First-principles data

rhombohedral Bi₄Te₃Se₃ (space group R3m, rhombohedral) was studied in HSE06 + SOC, where its undoped Seebeck coefficient (300 K) equals 25 μV/K.